First-principles data

NaGaSn3 (space group Pnma) / HSE06+D3 / unit cell volume 534.8 Å³ / number of formula units Z 4
HfSnSe4 (space group Cmmm) / PBE / volume of the conventional unit cell 330.1 Å³ / number of formula units Z 2
MgHgSi2As4 (space group I-4) / r2SCAN+rVV10 / conventional cell volume 374.9 Å³ / number of formula units Z 2
TiFe6Ge6 (space group P6/mmm) / PBE / cell volume V 175.6 Å³ / number of formula units Z 1 / volume per atom 13.51 Å³